Computed values

1. Al₄ZrHfO₁₀ (#38): DFT-r2SCAN unit-cell volume 353.7 Å³, number of formula units Z 2
2. LaCO (#12): r2SCAN+rVV10 unit cell volume 205.0 Å³, number of formula units Z 4
3. Y5PtS4 (I4/mmm): DFT-PBEsol cell volume V (Z = 2) 422.2 Å³
4. ordered Cd₀.₂Zn₀.₈S (#156): r2SCAN+rVV10 volume of the unit cell (20 atoms) 408.2 Å³, volume per atom 20.41 Å³